Simulation summary

[HSE06] lanthanum niobate (LaNbO4) [I4_1/a], V_La center: (-/3-) defect level above the top of the valence band = 1.54 eV, (-/3-) defect level below the bottom of the conduction band = 4.24 eV
[r2SCAN with HSE06 band edges] orthorhombic tantalum(V) nitride, Ti_Ta center, 4c site (0, 0.2, 0.25): (3+/-) defect level above the top of the valence band = 0.85 eV, (3+/-) defect level below the bottom of the conduction band = 1.38 eV
[r2SCAN with HSE06 band edges] Ca2PdO4 [Pbam], Y_Ca center (remark: further charges may be stable): (+/0) defect level above the top of the valence band = 1.71 eV, (+/0) defect level below the bottom of the conduction band = 0.72 eV
[HSE06] GaAlSb2 [P-4m2], Mg_Al center: (0/-) defect level above the top of the valence band = 0.02 eV, (0/-) defect level below the bottom of the conduction band = 1.08 eV
[DD-RSH-CAM] cesium lithium sulfate (CsLiSO4) [Pnma], Li_i center (remark: further charges may be stable; The perfect crystal gains by a distortion that a defect or a carrier set off in another calculation, so it is probably unstable at 0 K, and these numbers are for the undistorted form): (+/0) defect level above the top of the valence band = 9.02 eV, (+/0) defect level below the bottom of the conduction band = 1.20 eV
[PBE0] α-quartz silica [P3_221], nearest-neighbor Ga_Si–Na_i pair (remark: the host may rearrange around Ga_Si–Na_i(-2); Ga_Si–Na_i(-2) may not be converged; some electrons of Ga_Si–Na_i(-2) may be the host's own): (0/2-) defect level above the top of the valence band = 7.53 eV
[r2SCAN with HSE06 band edges] MgTi2O2(PO4)2 [P21/c], interstitial Mg (remark: further charges may be stable): (2+/+) defect level above the top of the valence band = 3.41 eV, (2+/+) defect level below the bottom of the conduction band = 1.66 eV
[r2SCAN with HSE06 band edges] Ca2PtSnO6 [P2_1/c], Li_Ca center (remark: further charges may be stable): (0/-) defect level above the top of the valence band = 0.45 eV, (0/-) defect level below the bottom of the conduction band = 2.31 eV
[r2SCAN] 4H-silicon carbide, nearest-neighbor Si_C–O_i pair (remark: the host may rearrange around Si_C–O_i(+4); Si_C–O_i(+4) may not be converged): (4+/2+) defect level above the top of the valence band = -0.10 eV
[r2SCAN with HSE06 band edges] Ba2ScO3F [I4mm], Cl_O center, 2a site at (0, 0, 0.48) (remark: further charges may be stable): (+/0) defect level above the top of the valence band = 4.80 eV
[PBE0] beta-silicon nitride, nearest-neighbor C_Si–Ge_Si pair (remark: the host may rearrange around C_Si–Ge_Si(-4); some electrons of C_Si–Ge_Si(-4) may be the host's own; C_Si–Ge_Si(-4) may not be converged): (2-/4-) defect level above the top of the valence band = 5.52 eV
[HSE06] amorphous ZrO2, O vacancy, mean over sites (remark: this method failed its lab check; a learned potential made the glass): (-/2-) defect level above the top of the valence band = 4.76 eV, (-/2-) defect level below the bottom of the conduction band = 0.44 eV, (2+/0) defect level above the top of the valence band = 4.30 eV, (2+/0) defect level below the bottom of the conduction band = 0.91 eV, (+/-) defect level above the top of the valence band = 4.49 eV, (+/-) defect level below the bottom of the conduction band = 0.72 eV
[HSE06] Ba2ZnO3 [C2/c], Li_Zn center: (+/-) defect level above the top of the valence band = 0.73 eV, (+/-) defect level below the bottom of the conduction band = 3.68 eV
[r2SCAN+rVV10 with HSE06 band edges] In3AlSb4 [I-42m], V_Al center: (2-/3-) defect level above the top of the valence band = 0.58 eV, (2-/3-) defect level below the bottom of the conduction band = 0.25 eV
[r2SCAN+rVV10 with HSE06 band edges] MgCd2Se2S [Cmc2_1], V_Cd center: (-/2-) defect level above the top of the valence band = 1.44 eV, (-/2-) defect level below the bottom of the conduction band = 1.02 eV
[HSE06] hexagonal delafossite YCuO2, F_O center (remark: further charges may be stable): (+/-) defect level above the top of the valence band = 2.70 eV, (+/-) defect level below the bottom of the conduction band = 1.25 eV
[HSE06] C16H12N2O8 [P-1], V_N center, Wyckoff position 2i (0.23, 0.19, 0.63): (0/-) defect level above the top of the valence band = 3.16 eV, (0/-) defect level below the bottom of the conduction band = 0.08 eV
[r2SCAN] amorphous HfAl2O5, S on O's site, mean over sites (remark: the same calculation in HSE06 failed its lab check; a learned potential made the glass): (2+/+) defect level above the top of the valence band = 1.51 eV, (+/0) defect level above the top of the valence band = 0.81 eV, (0/-) defect level above the top of the valence band = 4.45 eV, (2+/0) defect level above the top of the valence band = 1.16 eV
[HSE06] 4H-aluminum nitride [P6_3mc], N_Al center, 2a site at (0, 0, 0) (remark: further charges may be stable): (2+/+) defect level above the top of the valence band = 1.45 eV, (2+/+) defect level below the bottom of the conduction band = 3.85 eV, (+/0) defect level above the top of the valence band = 2.20 eV, (+/0) defect level below the bottom of the conduction band = 3.11 eV, (0/-) defect level above the top of the valence band = 2.90 eV, (0/-) defect level below the bottom of the conduction band = 2.41 eV
[r2SCAN with HSE06 band edges] MgAl2SiN4 [I-42m], V_N center: (3+/2+) defect level above the top of the valence band = 0.65 eV, (3+/2+) defect level below the bottom of the conduction band = 3.83 eV, (2+/+) defect level above the top of the valence band = 1.05 eV, (2+/+) defect level below the bottom of the conduction band = 3.43 eV, (+/0) defect level above the top of the valence band = 3.95 eV, (+/0) defect level below the bottom of the conduction band = 0.54 eV
[HSE06] Ca2TiSnSi2O10 [P-1], interstitial H (remark: further charges may be stable): (+/0) defect level above the top of the valence band = 3.94 eV, (+/0) defect level below the bottom of the conduction band = 1.11 eV
[r2SCAN with HSE06 band edges] Ag3PSe4 [Pmn2_1], Br_Se center, 2a site at (0, 0.81, 0.07): (+/0) defect level above the top of the valence band = 0.61 eV, (+/0) defect level below the bottom of the conduction band = 0.79 eV, (0/-) defect level above the top of the valence band = 0.69 eV, (0/-) defect level below the bottom of the conduction band = 0.71 eV
[DD-RSH-CAM] titanium dioxide-II, S_O center (remark: further charges may be stable): (4+/0) defect level above the top of the valence band = 2.99 eV, (4+/0) defect level below the bottom of the conduction band = 1.89 eV
[DD-RSH-CAM] Cu2MgSiTeSe3 [Cm], F_Se center, 2a site at (0.89, 0, 0.74): (+/-) defect level above the top of the valence band = 1.48 eV, (+/-) defect level below the bottom of the conduction band = 0.79 eV
[r2SCAN with HSE06 band edges] Zn4B6O13 [I-43m], H_i center: (+/-) defect level above the top of the valence band = 4.08 eV, (+/-) defect level below the bottom of the conduction band = 1.40 eV
[HSE06] Li2Pt(IO3)6 [P3], O vacancy, site 3d at 0.22 0.12 0.22: (2+/0) defect level above the top of the valence band = 1.42 eV, (2+/0) defect level below the bottom of the conduction band = 2.12 eV
[HSE06] spinel magnesium orthosilicate, F_O center: (+/0) defect level above the top of the valence band = 5.60 eV, (+/0) defect level below the bottom of the conduction band = 1.39 eV, (0/-) defect level above the top of the valence band = 5.61 eV, (0/-) defect level below the bottom of the conduction band = 1.37 eV
[r2SCAN+rVV10 with HSE06 band edges] Ga2SbAs [I-42d], V_Sb center: (+/-) defect level above the top of the valence band = 0.42 eV, (+/-) defect level below the bottom of the conduction band = 0.65 eV, (-/2-) defect level above the top of the valence band = 0.46 eV, (-/2-) defect level below the bottom of the conduction band = 0.61 eV, (2-/3-) defect level above the top of the valence band = 0.48 eV, (2-/3-) defect level below the bottom of the conduction band = 0.59 eV
[DD-RSH-CAM] ScGeSbO6 [P4_2nm], As_Ge center: (+/-) defect level above the top of the valence band = 4.10 eV, (+/-) defect level below the bottom of the conduction band = 1.01 eV
[HSE06] SrSi7P10 [P1], Co_Sr center: (2+/+) defect level above the top of the valence band = 0.17 eV, (2+/+) defect level below the bottom of the conduction band = 1.19 eV, (+/0) defect level above the top of the valence band = 0.26 eV, (+/0) defect level below the bottom of the conduction band = 1.10 eV, (0/-) defect level above the top of the valence band = 0.78 eV, (0/-) defect level below the bottom of the conduction band = 0.58 eV
[r2SCAN] molybdenite (molybdenum disulfide) [P6_3/mmc], nearest-neighbor F_S–Re_Mo pair: (+/0) defect level above the top of the valence band = 0.16 eV, (0/-) defect level above the top of the valence band = 1.13 eV
[r2SCAN+rVV10 with HSE06 band edges] SrTeSe2 [Pm], I on Se's site, site 2c at -0.01 0.25 0.65: (+/0) defect level above the top of the valence band = 0.93 eV, (+/0) defect level below the bottom of the conduction band = 0.01 eV